{"compound": "kotulskite (PdTe)", "space_group": "P63/mmc", "method": "the RPA on formation and cohesion (on r²SCAN's orbitals)", "E_f (RPA) [eV atom⁻¹]": -0.34, "E_coh (RPA) [eV atom⁻¹]": 3.24, "experiment": "formation enthalpy -39 kJ/mol (298 K), cohesive energy 626 kJ/mol (heats of formation)"}
{"compound": "Mg3WN4", "space_group": "Pmn21, no. 31", "method": "the RPA on formation and cohesion (on r²SCAN's orbitals)", "E_f (RPA) [eV atom⁻¹]": -0.95, "E_coh (RPA) [eV atom⁻¹]": 4.91}
{"compound": "Cu2AuGe", "space_group": "Pmmn, no. 59", "method": "the RPA on formation and cohesion (on r²SCAN's orbitals)", "E_f (RPA) [eV atom⁻¹]": 0.02, "E_coh (RPA) [eV atom⁻¹]": 3.40}
{"compound": "AgAsSe", "space_group": "Pnma, no. 62", "method": "the RPA on formation and cohesion (on r²SCAN's orbitals)", "remark": "from grey As", "E_f (RPA) [eV atom⁻¹]": -0.05}